B2 CdSc | rev-vdW-DF2 | volume of the conventional unit cell: 43.62 Å³ | number of formula units Z: 1
Tm3Cu3Bi4 (I-43d) | r2SCAN | volume of the unit cell (40 atoms): 910.8 Å³ | volume per atom: 22.77 Å³
B₆N₃SbP₂ (P31m, #157) | PBE | unit-cell volume (12 atoms): 117.8 Å³
GaAlAsP (I212121) | r2SCAN | volume of the conventional unit cell: 344.7 Å³ | number of formula units Z: 4
Au₂Ag (C2/m, #12) | SevenNet-l3i5 (machine-learned potential) | conventional cell volume (Z = 4): 217.0 Å³
KAs₃O₄Cl₂ (P1, #1) | r2SCANh | unit cell volume: 231.8 Å³ | number of formula units Z: 1
RhNi₃Zr₄ (Amm2, #38) | r2SCAN | conventional cell volume (16 atoms): 271.4 Å³
Cr₂Y₂Si₂C (C2/m, #12) | r2SCAN | cell volume V (Z = 2): 233.8 Å³
CaBaO₂ (P4/mmm, #123) | PBEsol | unit cell volume (4 atoms): 70.47 Å³
In₂AgAsS₂ (I4̄m2, #119) | SOGGA11 | unit cell volume: 337.2 Å³ | number of atoms in the cell: 12
Al₄Ga₃Sr (P4/mmm, #123) | N12 | unit cell volume: 155.2 Å³ | number of formula units Z: 1 | volume per atom: 19.40 Å³
GaCo₂Mg (P4/mmm, #123) | r2SCAN | conventional cell volume (Z = 1): 51.32 Å³